PBEsol gives SrTaSb2 [R-3m] a unit-cell volume (hexagonal axes, Z = 3) of 324.3 Å³.
r²SCAN gives Nowotny–Juza ZnLiAs a unit-cell volume of 206.1 Å³ and a number of atoms in the cell of 12.
r²SCAN gives Sn9Sb6OSe2 [P1] a unit-cell volume (18 atoms) of 547.9 Å³.
r2SCAN+rVV10 gives ScAgTe2 [P3m1] a unit-cell volume (4 atoms) of 115.0 Å³.
LDA gives BiSe [R3m] a unit-cell volume (hexagonal axes, 30 atoms) of 832.2 Å³.
HISS predicts that Hg4As5P3 [P1] has a unit-cell volume of 303.3 Å³ and a number of formula units Z of 1.
r²SCAN gives ScIn2YN4 [P3m1] a unit-cell volume of 126.6 Å³ and a number of formula units Z of 1.
HSEsol gives SrCa2O3 [I4/mmm] a unit-cell volume of 174.8 Å³ and a number of atoms in the cell of 12.